Calculated properties

| Crystal | Space group | Theory | Spontaneous electric polarisation (P_s) [μC/cm²] | Upper limit of the energy barrier to polarisation reversal [meV/atom] | Potential-well depth of the polar phase (upper limit) [meV/atom] | Upper bound on the theoretical polarization switching field [MV/cm] | Energy difference ΔE (non-polar reference minus polar structure) [meV/atom] |
|---|---|---|---|---|---|---|---|
| ZnInON | Pca21 | DFT-r2SCAN | 94.2 | 60.2 | 60.2 | 17.4 | 60.2 |
| Bi2NiPtO6 | No. 146 | r2SCAN+U | 73.7 | 58.9 | -5.7 | 33.0 | -5.7 |